Crystal & Space group & Theory & Result \\
\hline
NiIr2O5 & C2/m & r²SCAN+U & unit cell volume 1664 Å³; number of formula units Z 20 \\
V2C & Fd-3m & DFT-LDA & unit cell volume (Z = 16) 502.6 Å³; volume per atom 10.47 Å³ \\
Ti3WN2 & Imma & vdW-DF3-opt2 & unit-cell volume 291.9 Å³; number of formula units Z 4 \\
HfW2O8 & P-3m1 & HSE06+D3 & unit cell volume (11 atoms) 183.2 Å³ \\
18R-ZnS & R3m & Stillinger-Weber (force field) & cell volume (hexagonal axes, Z = 18) 711.0 Å³; volume per atom 19.75 Å³ \\
HfSn3S7Se & Pm & PBE+D3(BJ) & conventional cell volume 273.6 Å³; number of formula units Z 1 \\
HfZr3O8 & P-4m2 & AM05 & unit cell volume 132.6 Å³; number of atoms in the cell 12; volume per atom 11.05 Å³ \\
Mg2NbN3 & C2/m & r2SCAN meta-GGA & conventional cell volume 249.8 Å³; number of formula units Z 4 \\
delafossite PdCoO2 & R-3m & HISS & unit cell volume (hexagonal axes) 120.8 Å³; number of atoms in the cell 12 \\
ScZr3Cu4 & P4/mmm & r2SCAN meta-GGA & unit cell volume 137.4 Å³; number of atoms in the cell 8 \\
LaAgMo2O8 & I-4 & SevenNet-l3i5 (machine-learned potential) & volume of the unit cell 348.4 Å³; number of formula units Z 2 \\
SbS2 & C2/m & PET-MAD-S 1.6+D3(BJ) (machine-learned potential) & volume of the conventional unit cell 277.1 Å³; number of formula units Z 4; volume per atom 23.09 Å³ \\